HgLiCsBr$_{4}$ in P2$_{1}$/m, monoclinic / HSE06 hybrid DFT / calculated least direct gap: 3.35 eV / calculated band gap with spin-orbit coupling: 3.28 eV / calculated least direct gap with spin-orbit coupling: 3.28 eV
PuCaNa$_{2}$Cl$_{8}$ in P2/m, monoclinic / r2SCAN+rVV10 / calculated least direct gap: 0.94 eV
Ga$_{2}$CaAs$_{2}$ in P6$_{3}$/mmc, hexagonal / HSE06 hybrid DFT / calculated least direct gap: 0.67 eV / calculated band gap with spin-orbit coupling: 0.46 eV
Sn$_{3}$Cs$_{2}$Sb$_{2}$S$_{10}$ in P2$_{1}$/c, monoclinic / HSE06 hybrid DFT / calculated least direct gap: 2.71 eV / calculated band gap with spin-orbit coupling: 2.62 eV / calculated least direct gap with spin-orbit coupling: 2.70 eV; vs observed: Sn3Cs2Sb2S10 (monoclinic): band gap = 2.34 eV